First-principles data

1. GaNi6Nb [P-6m2]: GGA-PBEsol lowest optical phonon frequency at Γ (imaginary shown as negative) 116.1 1/cm, phonon resistivity ρph perpendicular to c at T = 300 K 67.62 μΩ-cm, phonon contribution to the c-axis resistivity at 300 K 27.08 μΩ-cm, λ 0.239, conduction-electron mean free path at 300 K 7.424 nm